With hybrid DFT (HSE06), we obtain for YScAl2O6 (Pmn21) a unit cell volume of 194.4 Å³ and a number of atoms in the cell of 20.
Calculations on monoclinic C₇Ge₅HfSi (Cm) with DFT (r2SCAN) yield a cell volume V of 343.3 Å³, a number of atoms in the cell of 28 and a volume per atom of 12.26 Å³.
With r²SCAN+rVV10, we obtain for orthorhombic ITl a unit cell volume of 308.1 Å³ and a number of atoms in the cell of 8.
Calculations on orthorhombic NiO₉P₂TiZn (Pnma) with r²SCAN+U yield a cell volume V (Z = 4) of 653.5 Å³.
With SevenNet-l3i5 (machine-learned potential), we obtain for tetragonal As₂P₂Zn₄Zr (P4/mmm) a conventional cell volume (9 atoms) of 181.0 Å³.
Calculations on hexagonal Ga₃Ge₂Li₃Sn (P6₃mc) with DFT (r2SCAN) yield a volume of the conventional unit cell (18 atoms) of 330.1 Å³.
With WC, we obtain for Cu2GaGe3 (P-4m2) a unit cell volume (6 atoms) of 99.33 Å³.
Calculations on beta′-CuZn with WC yield a unit cell volume of 24.50 Å³ and a number of formula units Z of 1.